Calculated properties

Within PBE+D4, Al2PSb [P-4m2] is found to have a unit cell volume of 97.57 Å³ and a number of atoms in the cell of 4.

Within r2SCANh, LiCuBeS2 [P3m1] is found to have a cell volume V (Z = 1) of 72.95 Å³.

Within DFT (PBE), orthorhombic WOs [Cmcm] is found to have a unit-cell volume of 123.7 Å³, a number of formula units Z of 4 and a volume per atom of 15.46 Å³.

Within r2SCAN meta-GGA, Ce2IrAg [P21/m] is found to have a conventional cell volume of 202.3 Å³, a number of atoms in the cell of 8 and a volume per atom of 25.29 Å³.